Simulation summary

tetragonal Co2KGe2 in No. 139, double counting: fixed, bands: r2scan, kelvin: 600, wavelength: 5000
functional: r2SCAN+DMFT at 600 K with a fixed double counting, paramagnetic, from the conductivity under 0.5 eV
ħω_p (DMFT, σ(ω) integrated from 0 to 0.5 eV): 3.10 eV

orthorhombic Ga3Fe3Mn2 in No. 47
functional: r2SCAN+DMFT at 600 K with a fixed double counting, paramagnetic, from the conductivity under 0.5 eV
ħω_p (DMFT, σ(ω) integrated from 0 to 0.5 eV): 3.84 eV